DFT results

With r2SCAN+U, we obtain for RbFe(SO₄)₂ in P3̄, #147 (absolute temperature 300 K) a lattice thermal diffusivity of 0.89 mm²/s and an isochoric heat capacity of 1.93 MJ/(m³ K).